Computed values

Task: estimate the r2SCAN meta-GGA result for SrCaF4 (P4/mmm).
Answer: mean Bader basin volume V_Bader of Sr 15.9 Å3, mean Bader basin volume V_Bader of Ca 11.7 Å3 and mean Bader basin volume V_Bader of F 15.2 Å3

Q: What does r2SCAN meta-GGA give for GaMo2C MAX phase?
A: The average on-site force constant of Mo is 228 N/m, the average on-site force constant of Ga is 107 N/m and the average on-site force constant of C is 231 N/m.

Q: What does HSE06 hybrid DFT give for the ordered AgGaTe0.5Se1.5 (001) surface (C2, no. 5) (terminated by Ag over Te, from the bulk band edges)?
A: The conduction band minimum below the vacuum level is 4.20 eV.

Task: estimate the r²SCAN with HSE06's shift result for melt-quenched amorphous (Al2O3)0.8(Na2O)0.2 (remark: a learned potential made the glass).
Answer: theoretical Tauc bandgap Eg 5.284 eV and index of refraction at 633 nm 1.628

Q: What does r2SCAN meta-GGA give for Ca5Au2In (I4/mcm)?
A: The perceptual lightness L* is 84, the CIELAB a* is -1, the CIELAB b* is -2 and the CIELAB chroma C* is 2.

Task: estimate the DFT-LDA result for ScW2Si2 (P4/mbm).
Answer: atomic volume 14.9 Å3/atom

Task: estimate the r2SCAN meta-GGA result for Zr3AgBa4O12 (Im-3m, no. 229).
Answer: number of 4d electrons per silver atom in filled states 8.9, band center ε_4d − EF of occupied Ag states -5.12 eV, number of 5p electrons per barium atom in filled states 5.9, band center ε_5p − EF of occupied Ba states -11.08 eV, number of 4d electrons per zirconium atom in filled states 1.9 and band center ε_4d − EF of occupied Zr states -3.28 eV

Task: estimate the r2SCAN meta-GGA result for InYSTe (R3m, no. 160) (remark: doubtful).
Answer: me* 0.96 m0

Task: estimate the r2SCAN meta-GGA result for SrRhAsF (P4/nmm).
Answer: Sr 4d PDOS at EF (states/eV/Sr atom) 0.16, Rh 4d PDOS at EF (states/eV/Rh atom) 0.64, As 4s PDOS at EF (states/eV/As atom) 0.006, As 4p PDOS at EF (states/eV/As atom) 0.40 and F 2p PDOS at EF (states/eV/F atom) 0.010

Task: estimate the r²SCAN+rVV10 with HSE06 band edges result for orthorhombic P(010) grown on TiO2(110) (P42/mnm).
Answer: valence-band offset (P minus TiO2) 2.98 eV and conduction-band offset (P minus TiO2) 0.00280 eV

Task: estimate the MACE-MPA-0 (machine-learned potential) result for AlNiLa (C2/m, no. 12).
Answer: E_f -0.53 eV atom⁻¹

Q: What does r2SCAN meta-GGA give for HfZr2NiRh2Al3 (Amm2)?
A: The bare plasma frequency ωpl is 3.32 eV, the RMS Fermi velocity is 3.73 ×10⁵ m/s, the ρλ is 18.4 ×10⁻¹⁶ Ω m², the minimum unscreened plasma frequency is 1.89 eV, the highest plasma frequency ωp in any direction is 5.10 eV and the ρλ product along the best axis is 8.23 ×10⁻¹⁶ Ω m².

Task: estimate the r2SCAN meta-GGA result for W2CuLuO8 (P2/c, no. 13).
Answer: low-frequency dielectric constant 17.9

Q: What does r2SCAN meta-GGA give for Ga2Au2Ca (I4/mmm, no. 139)?
A: The interband contribution to ε2 at 0.5 eV is 56, the interband contribution to ε2 at 0.75 eV is 30, the interband contribution to ε2 at 1 eV is 23, the interband contribution to ε2 at 1.25 eV is 31, the interband contribution to ε2 at 1.5 eV is 23 and the interband contribution to ε2 at 2 eV is 15.

Task: estimate the r²SCAN+rVV10 result for In2GeTe (I-42d, no. 122) (T/K = 600).
Answer: κL,a 2.3 W/(m K), lattice thermal conductivity along the b axis 2.3 W/(m K) and κ_lat (c axis) 2.1 W/(m K)

Q: What does r2SCAN meta-GGA give for wollastonite (CaSiO3) (P-1)?
A: The one-dimensional rms displacement of Ca atoms at 298 K is 0.080 Å, the one-dimensional rms displacement of Si atoms at 298 K is 0.068 Å and the one-dimensional rms displacement of O atoms at 298 K is 0.092 Å.

Q: What does r²SCAN+rVV10 give for CuSeO3 (C2/m, no. 12)?
A: The distance between the nearest selenium and oxygen atoms is 1.69 Å and the distance between the nearest copper and oxygen atoms is 1.91 Å.

Task: estimate the r2SCAN meta-GGA result for Bi2Pt6As (C2/m, no. 12).
Answer: interband contribution to ε2 at 3 eV 17 and interband contribution to ε2 at 5 eV 9.6

Task: estimate the r2SCAN meta-GGA result for the RhLaS3 (100) surface (Pnma, no. 62) (terminated by a half layer of S over La).
Answer: displacement of surface sulfur atoms away from the middle of the slab 0.11 Å

Q: What does r2SCAN meta-GGA give for ZrYbAs2 (R-3m, no. 166)?
A: The electronic density of states at the Fermi level N(EF) is 0.38 per eV per atom.

Q: What does DFT-LDA give for Nb2TaAsP2 (Imm2, no. 44)?
A: The theoretical energy gap is 0.00 eV.

Task: estimate the r2SCAN meta-GGA result for In3PtSr3Ge2 (P-62m, no. 189).
Answer: B0 57 GPa

Q: What does rSCAN give for LiBSe2 (I-42d) (-0.5% uniaxial strain along [001])?
A: The absorption edge at α = 10 μm⁻¹ is 4.149 eV, the reflectance (589 nm) is 20.03 %, the index of refraction at 589 nm is 2.620, the k (589 nm) is 0.000, the index of refraction at 193 nm is 2.531 and the k (193 nm) is 2.503.

Task: estimate the r2SCAN meta-GGA result for Ga7PtSr2 (P-4m2, no. 115).
Answer: avg. Bader charge (Sr) 1.38 e, avg. Bader charge (Pt) -1.24 e and avg. Bader charge (Ga) -0.22 e

Q: What does r²SCAN+rVV10 with HSE06 band edges give for the point defect As_S in Tl4SiS4 (Cc, no. 9) (4a site, fractional coordinates 0.47, 0.06, 0.62, growth limit where the defect forms most readily)?
A: The energy of defect formation with the Fermi level at the gap centre is 0.48 eV.

Task: estimate the r2SCAN meta-GGA result for Ba3YbNb2O9 (P-3m1).
Answer: E_f -3.26 eV atom⁻¹

Q: What does r²SCAN+rVV10 give for melt-quenched amorphous La0.54Hf0.46O1.368N0.241 (remark: a learned potential made the glass)?
A: The cv (harmonic, 100 K) is 0.140 J/(g K), the cv (harmonic, 150 K) is 0.198 J/(g K), the cv (harmonic, 200 K) is 0.239 J/(g K), the cv (harmonic, 250 K) is 0.269 J/(g K), the cv (harmonic, 300 K) is 0.289 J/(g K) and the cv (harmonic, 400 K) is 0.314 J/(g K).

Q: What does r²SCAN+rVV10 give for FeC3O3Se (P-1)?
A: The total magnetic moment per atom is 0.00 μ_B/atom.

Task: estimate the r2SCAN meta-GGA result for Cu3Na3As2 (R-3m, no. 166).
Answer: E_f -0.38 eV atom⁻¹

Task: estimate the r2SCAN meta-GGA result for CrAu6In (P4/mmm).
Answer: shortest Au–Au bond length 2.88 Å, distance between the nearest chromium and gold atoms 2.88 Å and distance between the nearest gold and indium atoms 2.93 Å

Q: What does r2SCAN meta-GGA give for MoTa3 (Fm-3m, no. 225)?
A: The volumetric mass density is 15.35 g/cc, the E_hull (compound itself excluded from the hull) is 57 meV per atom, the cohesive energy of the solid is 7.39 eV atom⁻¹ and the DOS at the Fermi level is 1.01 per eV per atom.

Task: estimate the r2SCAN meta-GGA result for TaTi2C (Cmmm, no. 65).
Answer: E_f -0.47 eV atom⁻¹